First-principles data

According to r²SCAN, orthorhombic LaSi3N5 [P212121] has an index of refraction for a-polarized light of 2.238, a n_b of 2.233 and a refractive index for polarisation parallel to the c-axis of 2.223.